First-principles data

formula  symmetry  functional  remark  unit-cell volume [Å³]  number of atoms in the cell  volume per atom [Å³]
Ni9In2Sb  P-3m1  hybrid DFT (HSE06)  doubtful: the cell isn't fully relaxed  154.8  12  12.90